Calculated properties

MgCd2Se3 (Imm2) / r2SCAN+rVV10 and r2SCAN / strongest infrared line wavenumber: 280 cm-1 / highest infrared intensity among the vibrational modes: 214 km/mol / total IR intensity: 1174 km/mol / maximum polar-mode LO frequency ω$_{LO}$: 308 cm-1
Ba3SmInS6 (R-3c) / r2SCAN+rVV10 and r2SCAN / strongest infrared line wavenumber: 178 cm-1 / highest infrared intensity among the vibrational modes: 1594 km/mol / total IR intensity: 4715 km/mol / maximum polar-mode LO frequency ω$_{LO}$: 305 cm-1
Cd4Te2SeS (I-42m) / r2SCAN+rVV10 and r2SCAN / strongest infrared line wavenumber: 254 cm-1 / highest infrared intensity among the vibrational modes: 442 km/mol / total IR intensity: 1541 km/mol / maximum polar-mode LO frequency ω$_{LO}$: 270 cm-1
cubic BiCs$_{3}$O$_{3}$ (P2$_{1}$3, no. 198) / r2SCAN+rVV10 and r2SCAN / strongest infrared line wavenumber: 521 cm-1 / highest infrared intensity among the vibrational modes: 1148 km/mol / total IR intensity: 2566 km/mol / maximum polar-mode LO frequency ω$_{LO}$: 607 cm-1
Pb2SnO4 (P42/mbc) / DFT-r2SCAN / strongest infrared line wavenumber: 411 cm-1 / highest infrared intensity among the vibrational modes: 1517 km/mol / total IR intensity: 5464 km/mol / maximum polar-mode LO frequency ω$_{LO}$: 602 cm-1
tetragonal Pr$_{4}$Na$_{5}$Ge$_{4}$O$_{16}$F (I$\bar{4}$, no. 82) / DFT-r2SCAN / strongest infrared line wavenumber: 746 cm-1 / highest infrared intensity among the vibrational modes: 2927 km/mol / total IR intensity: 16378 km/mol / maximum polar-mode LO frequency ω$_{LO}$: 835 cm-1
orthorhombic MoCa$_{3}$N$_{3}$ (Cmcm, no. 63) / r2SCAN+U and PBEsol+U / strongest infrared line wavenumber: 372 cm-1 / highest infrared intensity among the vibrational modes: 2006 km/mol / total IR intensity: 8359 km/mol / maximum polar-mode LO frequency ω$_{LO}$: 774 cm-1
monoclinic La$_{3}$ONS$_{2}$ (C2/m, no. 12) / DFT-r2SCAN / strongest infrared line wavenumber: 289 cm-1 / highest infrared intensity among the vibrational modes: 1285 km/mol / total IR intensity: 6795 km/mol / maximum polar-mode LO frequency ω$_{LO}$: 600 cm-1
orthorhombic lanthanum yttrium sulfide (Pnma, no. 62) / DFT-r2SCAN / strongest infrared line wavenumber: 210 cm-1 / highest infrared intensity among the vibrational modes: 937 km/mol / total IR intensity: 2862 km/mol / maximum polar-mode LO frequency ω$_{LO}$: 333 cm-1
cubic Mn$_{2}$Lu$_{2}$O$_{7}$ (Fd$\bar{3}$m, no. 227) / r2SCAN+U and HSE06 / strongest infrared line wavenumber: 447 cm-1 / highest infrared intensity among the vibrational modes: 6396 km/mol / total IR intensity: 12135 km/mol / maximum polar-mode LO frequency ω$_{LO}$: 719 cm-1
rhombohedral RhCaSr$_{3}$O$_{6}$ (R$\bar{3}$c, no. 167) / PBEsol+U / strongest infrared line wavenumber: 472 cm-1 / highest infrared intensity among the vibrational modes: 1702 km/mol / total IR intensity: 7579 km/mol / maximum polar-mode LO frequency ω$_{LO}$: 581 cm-1
orthorhombic MgB$_{2}$C$_{2}$ (Pnnm, no. 58) / DFT-r2SCAN / strongest infrared line wavenumber: 1160 cm-1 / highest infrared intensity among the vibrational modes: 2271 km/mol / total IR intensity: 5640 km/mol / maximum polar-mode LO frequency ω$_{LO}$: 1275 cm-1